[PBEsol+DMFT] monoclinic Ru₄Ir₃RhCo₂ (C2): γ = 35.08 mJ/(mol K²)
[PBEsol+DMFT] tetragonal Co₂ZnAl₃ (P4/mmm), (101)-oriented surface, 10.9 Å film: γ = 17.292 mJ/(mol K²)
[PBEsol+DMFT] hexagonal CrN (P-6m2): γ = 5.474 mJ/(mol K²)
[PBEsol+DMFT] cubic Ta₃Rh (Pm-3n): γ = 4.444 mJ/(mol K²)
[PBEsol+DMFT] tetragonal FePb₄ (P4/mcc): γ = 67.45 mJ/(mol K²)
[PBEsol+DMFT] PdSnS2 (R-3m): γ = 6.604 mJ/(mol K²)
[PBEsol+DMFT] trigonal RbCrTeO₆ (P312), at 5 GPa: γ = 46.845 mJ/(mol K²)
[PBEsol+DMFT] rhombohedral Y₂VRh₃ (R-3m): γ = 10.506 mJ/(mol K²)
[PBEsol+DMFT] TaMoWAl (I4/mmm): γ = 10.288 mJ/(mol K²)
[PBEsol+DMFT] tetragonal TiNb₂Cu (P4mm): γ = 10.124 mJ/(mol K²)
[PBEsol+DMFT] cubic TiTaWAl (F-43m): γ = 1.212 mJ/(mol K²)
[PBEsol+DMFT] tetragonal Hf₅Mn₄Ga (P4/mmm): γ = 58.12 mJ/(mol K²)
[PBEsol+DMFT] orthorhombic ZrTiSi₂ (Amm2): γ = 3.216 mJ/(mol K²)
[PBEsol+DMFT] 1T-NbSe₂: γ = 5.070 mJ/(mol K²); vs experiment: NbSe2 (2H, P63/mmc): Sommerfeld coefficient 18.51 mJ/(mol K²)
[PBEsol+DMFT] IrNiO₄, (010)-oriented film, about 12 Å thick ({110} on the underlying tetragonal axes), with C for the outermost O: γ = 20.910 mJ/(mol K²)
[PBEsol+DMFT] tetragonal In₂VCl₅Br (I4mm): γ = 92.25 mJ/(mol K²)
[PBEsol+DMFT] Ta2RuCN2 (Pm): γ = 9.210 mJ/(mol K²)
[PBEsol+DMFT] orthorhombic Y₂Ni₂Au (Cmmm): γ = 10.415 mJ/(mol K²)
[PBEsol+DMFT] bcc Rh: γ = 10.60 mJ/(mol K²); vs experiment: Rh (fcc, Fm-3m): Sommerfeld coefficient 4.7 mJ/(mol K²)
[PBEsol+DMFT] orthorhombic Pd₅SnAs₂ (Immm): γ = 8.024 mJ/(mol K²)
[PBEsol+DMFT] rhombohedral Rh₃Ni₂ (R-3m): γ = 31.405 mJ/(mol K²)
[PBEsol+DMFT] TaCo2 (Fd-3m): γ = 17.349 mJ/(mol K²)
[PBEsol+DMFT] Ni (Pm-3n): γ = 21.54 mJ/(mol K²); vs experiment: Ni (Fm-3m): Sommerfeld coefficient 7.3 mJ/(mol K²) (approximate, below 5 K)
[PBEsol+DMFT] orthorhombic Ni₃Cu (Pmm2): γ = 67.44 mJ/(mol K²)